## Ag2Cu3Al2 [C2/m]
vdW-DF results
unit cell volume: 215.1 Å³
number of formula units Z: 2